Computed values

We ran Stillinger-Weber (force field) on ordered Cd0.5Hg0.5Se (space group No. 8) (ε_biax = +1.5% in the (001) plane, all other strains zero) and found that its lowest zone-center optical phonon frequency (negative if imaginary) is 53.13 cm-1.
We ran r2SCAN+U on Li5Mn3O10Ti2 (space group No. 2) and found that its highest magnetic moment on any atom is 4.17 μB, its volume magnetization μ_0M is 0.00 T and its lowest energy among non-FM spin configurations, referenced to FM is -31 meV per magnetic atom.
We ran r²SCAN on InPd5Y12 (space group No. 71) and found that its closest Y–Pd contact distance is 2.74 Å and its closest Y–In contact distance is 3.36 Å.
We ran r2SCAN with HSE06 band edges on Al on Cu's site in CuAlS2 (space group P-4m2) (in the growth that favours it most) (remark: further charges may be stable) and found that its formation energy with the Fermi level at midgap is 2.05 eV.
We ran r2SCAN+rVV10 on C12H16N4NiO4S (space group No. 15) and found that its calculated smallest direct band-gap energy E_g,dir is 3.25 eV.
When PuGeF7 (space group P21) is calculated with r2SCAN shifted to the HSE06 gap, the RI (long-wavelength limit) is 1.48, the high-frequency dielectric constant is 2.20, the real refractive index (589 nm) is 1.49, the optical birefringence (λ → ∞) is 0.018, the optical anisotropy Δn (589 nm) is 0.021 and the Abbe no. is 62.
We ran Boltzmann equation in the hybrid HSE06 on Ge2O6Sn (space group No. 162) (temperature: 300) and found that its average lattice thermal conductivity at 300 K from the Boltzmann transport equation (HSE06) is 30.14 W m-1 K-1, its LTC in the most thermally resistive direction at 300 K from the phonon Boltzmann equation at the HSE06 level is 29.81 W m-1 K-1, its κ_L anisotropy (max/min) at 300 K from the HSE06 phonon BTE is 1.03, its avg. phonon linewidth/frequency (300 K, BTE, HSE06) is 0.85 % and its coherence (tunnelling) conductivity normalised to total κ_L at 300 K (HSE06 + BTE) is 1.14 %.
We ran r2SCAN with HSE06 band edges on a nitrogen interstitial (N_i) in Mg2N3V (space group No. 36) and found that its zero-phonon line for electron capture in charge state +1 is 2.25 eV, its relaxation energy for electron capture in charge state +1 is 1.12 eV, its emission peak energy for radiative electron capture in charge state +1 is 1.14 eV and its emission FWHM at 300 K for electron capture in charge state +1 is 0.75 eV.